Calculated properties

With GGA-PBEsol, we obtain for HgZnS2 (P3m1) a volume of the unit cell (4 atoms) of 88.79 Å³.
With PET-MAD-S 1.6+D3(BJ) (machine-learned potential), we obtain for Sb2Se3 (Pnma) a volume of the unit cell (Z = 4) of 557.2 Å³.